We ran DFT (r2SCAN) on Li₇O₃ (space group P-3m1) and found that its cell volume is 765.6 Å³, its number of atoms in the cell is 80 and its volume per atom is 9.570 Å³.
When B₂Cl₄ (space group Pbca) is calculated with r2SCAN+rVV10, the conventional cell volume is 548.6 Å³ and the number of formula units Z is 4.
We ran r2SCAN+U+rVV10 on MnCoZn₂O₄ (space group Pc) and found that its unit-cell volume (16 atoms) is 193.6 Å³.
When In₂TeSe₂ (space group R3m) is calculated with r2SCAN+rVV10, the unit cell volume (hexagonal axes) is 437.4 Å³, the number of formula units Z is 3 and the volume per atom is 29.16 Å³.
When cubic YOH (space group F-43m) is calculated with vdW-DF3-opt1, the cell volume V is 145.1 Å³ and the number of atoms in the cell is 12.
We ran DFT (PBEsol) on Ni₈MoCr (space group P4/m) and found that its unit-cell volume (10 atoms) is 108.3 Å³ and its volume per atom is 10.83 Å³.
We ran HSEsol on HfSi (space group F-43m) and found that its volume of the unit cell is 218.2 Å³ and its number of formula units Z is 4.
We ran r2SCAN+D4 on I2O5 (space group Cc) and found that its cell volume V is 455.3 Å³, its number of formula units Z is 4 and its volume per atom is 16.26 Å³.
When SrB₂F₈ (space group P-4n2) is calculated with DFT (r2SCAN), the unit cell volume (22 atoms) is 339.0 Å³.
When In3Al2As5 (space group Imm2) is calculated with SevenNet-0 (machine-learned potential), the volume of the conventional unit cell is 539.9 Å³ and the number of atoms in the cell is 20.
When TiRhYO₅ (space group Cmc2₁) is calculated with DFT (r2SCAN), the cell volume V is 360.0 Å³ and the number of formula units Z is 4.
When hcp Pd is calculated with DFT (r2SCAN), the conventional cell volume is 30.12 Å³ and the number of atoms in the cell is 2.
When RhNi₄ (space group I4/m) is calculated with DFT (PBEsol), the unit cell volume is 111.3 Å³ and the number of formula units Z is 2.
When Ta2NbCo2Cu (space group I4/mmm) is calculated with DFT (PBEsol), the cell volume V (24 atoms) is 334.7 Å³.
We ran r2SCAN+rVV10 on Hf₂YN₃ (space group P-3m1) and found that its volume of the unit cell is 74.04 Å³ and its number of formula units Z is 1.
We ran DFT (r2SCAN) on PdCo₂S₄ (space group Fd-3m) and found that its unit cell volume (Z = 8) is 867.4 Å³.
When V2Pb (space group I4/mmm) is calculated with vdW-DF3-opt1, the volume of the unit cell is 97.62 Å³ and the number of formula units Z is 2.
When CuFeSc2O5 (space group R3m) is calculated with r2SCAN+U, the volume of the conventional unit cell (hexagonal axes) is 324.5 Å³ and the number of formula units Z is 3.
We ran DFT (r2SCAN) on Ba3Lu4O9 (space group R3) and found that its cell volume (hexagonal axes) is 781.9 Å³ and its number of atoms in the cell is 48.
We ran PET-MAD-S 1.6 (machine-learned potential) on trigonal BaSi₂ and found that its cell volume V (Z = 1) is 76.09 Å³.
We ran DFT (PBEsol) on chalcopyrite MgSiP₂ and found that its volume of the unit cell (16 atoms) is 331.4 Å³ and its volume per atom is 20.71 Å³.
When Pd₈Hf (space group I4/mmm) is calculated with MACE-MPA-0 (machine-learned potential), the cell volume (Z = 2) is 285.9 Å³.
We ran r2SCAN+rVV10 on NiScAlS4 (space group Cc) and found that its unit cell volume (Z = 4) is 495.3 Å³ and its volume per atom is 17.69 Å³.
We ran SevenNet-l3i5 (machine-learned potential) on ZnCdMgSe₃ (space group Cm) and found that its volume of the unit cell (Z = 2) is 321.8 Å³.